DFT results

r2SCAN+rVV10 predicts that Ba2SiTe5 [Cm] has a Si–Te nearest-neighbor distance of 2.48 Å, a smallest tellurium–tellurium separation d_min of 2.76 Å and a Ba–Te nearest-neighbor distance of 3.43 Å. r²SCAN gives Ba7Mg [Fm-3m] a smallest barium–barium separation d_min of 4.38 Å and a Ba–Mg nearest-neighbor distance of 4.38 Å. r²SCAN gives orthorhombic Ca-La-Ni-In compound CaLaNi2In4 [No. 38] a Ni–In nearest-neighbor distance of 2.65 Å, a Ca–Ni nearest-neighbor distance of 2.92 Å and a La–Ni nearest-neighbor distance of 2.92 Å. r2SCAN+U predicts that monoclinic FrTi3F9 (francium titanium fluoride) [No. 12] has a Ti–F nearest-neighbor distance of 1.99 Å and a Fr–F nearest-neighbor distance of 3.31 Å.